With r2SCAN+rVV10, we obtain for Cm₂SiBr₂ in P3̄m1, #164 a volume of the conventional unit cell of 149.5 Å³ and a number of atoms in the cell of 5.
Calculations on SeSr₄Te₃ in Pm3̄m, #221 with DFT (PBE) yield a cell volume of 290.5 Å³, a number of formula units Z of 1 and a volume per atom of 36.31 Å³.
With DFT (r2SCAN), we obtain for eta-Ni₃Ti a unit cell volume of 182.1 Å³ and a number of formula units Z of 4.
Calculations on Ga₃NiRh₂ in P4/mmm, #123 with BLYP yield a cell volume V (Z = 1) of 86.86 Å³.
Calculations on CrLiO₈Tb₄ in Cmmm, #65 with PBE+U yield a unit cell volume of 332.1 Å³ and a number of atoms in the cell of 28.
Calculations on F₈Fe₂Mn in I4̄2m, #121 with r2SCAN+U yield a unit-cell volume of 250.4 Å³ and a number of atoms in the cell of 22.
With r2SCAN+U, we obtain for F₄Mn in C2, #5 a volume of the conventional unit cell of 226.4 Å³, a number of formula units Z of 4 and a volume per atom of 11.32 Å³.
With PET-MAD-S 1.6 (machine-learned potential), we obtain for Ta3CN2 in Amm2 a unit cell volume of 139.9 Å³ and a number of formula units Z of 2.
With PET-OMat-S (machine-learned potential), we obtain for Co₂GeMo₂Si₃ in P4mm, #99 a unit cell volume of 102.9 Å³ and a number of atoms in the cell of 8.
Calculations on AgNiRh₆ in P6̄m2, #187 with DFT (PBEsol) yield a unit-cell volume (8 atoms) of 109.1 Å³.
With hybrid DFT (HSE06), we obtain for AuClCsRb in F4̄3m, #216 a volume of the unit cell (16 atoms) of 598.4 Å³.
Calculations on GaHg₂LiTe₄ in I4̄2m, #121 with DFT (r2SCAN) yield a cell volume V of 523.5 Å³ and a number of atoms in the cell of 16.
With DFT (r2SCAN), we obtain for IrSbTe in P2₁3, #198 a unit cell volume of 268.0 Å³ and a number of formula units Z of 4.
Calculations on Ba₂GaSi₃ in Pmm2, #25 with mBEEF yield a unit cell volume (Z = 1) of 154.4 Å³.
With DFT (r2SCAN), we obtain for Ti2Ta3Al2C3 in R-3m a unit cell volume (hexagonal axes, Z = 3) of 405.0 Å³ and a volume per atom of 13.50 Å³.
Calculations on HfPo in P6₃/mmc, #194 with DFT (r2SCAN) yield a unit-cell volume of 103.2 Å³ and a number of atoms in the cell of 4.
Calculations on AsMgPPb in R3m, #160 with DFT (PBEsol) yield a cell volume (hexagonal axes, 12 atoms) of 331.2 Å³.
Calculations on AsBrMg₂ in P3m1, #156 with DFT-LDA yield a volume of the conventional unit cell (Z = 3) of 305.1 Å³.
Calculations on GeTeZn in P3m1, #156 with r2SCAN+rVV10 yield a volume of the unit cell of 66.50 Å³ and a number of formula units Z of 1.
Calculations on I₂NbSSe in P1̄, #2 with HSE06+D3 yield a cell volume of 298.7 Å³ and a number of atoms in the cell of 10.
Calculations on BrI₄Li₅ in I4/mmm, #139 with DFT (r2SCAN) yield a unit cell volume of 522.3 Å³ and a number of formula units Z of 2.
With r2SCAN+D3(BJ), we obtain for N in P2₁, #4 a conventional cell volume of 77.70 Å³ and a number of atoms in the cell of 4.
With PET-OMat-S (machine-learned potential), we obtain for Fe2BiSbO8 in Immm (remark: not the ground state) a unit cell volume (Z = 2) of 289.6 Å³.
Calculations on CoIr₂Mo in Amm2, #38 with DFT (r2SCAN) yield a cell volume V of 218.6 Å³, a number of atoms in the cell of 16 and a volume per atom of 13.67 Å³.